At the r2SCAN+rVV10 level, Cs2NaVTe4 [C2] shows an E_form of -0.88 eV per atom. At the DFT (PBE) level, MoTaNb [I4mm] (lattice fixed to that of NbWMo) shows an electronic density of states near the Fermi level (within about 0.2 eV) of 0.878 states/eV per atom and a Fermi-surface average of v_F of 5.336 10⁵ m/s. According to DFT (r2SCAN), Ba3GeTe [Pnma] has a density ρ of 4.87 g/cm^3, a signed distance to the hull of all other phases (positive above) of 107 meV/atom, an E_coh of 3.58 eV per atom and a total density of states (TDOS) at E_F of 0.11 per eV per atom. According to r2SCAN+rVV10, LaRaTlBr6 [P-6] has a calculated band gap of 3.37 eV. At the DFT (PBE) level, AlCuNi [I4mm] shows an E_form of -0.35 eV per atom. According to r2SCAN+rVV10, PuRb2Cl5 [Pnma] has an E_form of -2.47 eV per atom. At the r2SCAN+rVV10 level, olivine-type Mg2SiSe4 shows a net magnetization of 0.00 μB/atom. According to hybrid DFT (HSE06), Ba2Se2S [I41md] has a calculated band gap of 1.58 eV.